First-principles data

tetragonal BaCu2S2 by DD-r²SCANH with spin-orbit coupling => calculated band gap Eg 1.5 eV; vs measured: BaCu2S2 (phase not stated): band gap 2.3 eV